Computed values

| Compound | Symmetry | Theory | Remark | Result |
|---|---|---|---|---|
| Sr2ZrTiO6 | P4/mmm | SevenNet-0 (machine-learned potential) | - | volume of the unit cell (10 atoms) 136.1 Å³ |
| Ni2SnCuIn2 | P-6m2 | DFT-LDA | - | unit cell volume 98.23 Å³; number of atoms in the cell 6 |
| Ti3GeAs4O2 | P1 | MACE-MPA-0 (machine-learned potential) | doubtful | unit cell volume (Z = 1) 222.4 Å³ |
| InAuN2 | R-3m | vdW-DF-cx | - | unit cell volume (hexagonal axes, 12 atoms) 150.8 Å³ |
| PdCo | P-3m1 | DFT (PBE) | not the ground state | unit cell volume (4 atoms) 53.51 Å³; volume per atom 13.38 Å³ |
| Ni6SbSe2 | I4mm | DFT-LDA | - | unit cell volume 238.2 Å³; number of atoms in the cell 18 |
| NaCrZr2F11 | C2/m | r2SCAN+U | - | volume of the unit cell 436.8 Å³; number of atoms in the cell 30; volume per atom 14.56 Å³ |
| ferroelectric LiTaO3 | - | DFT (PBEsol) | - | cell volume V (hexagonal axes, 30 atoms) 312.9 Å³; volume per atom 10.43 Å³ |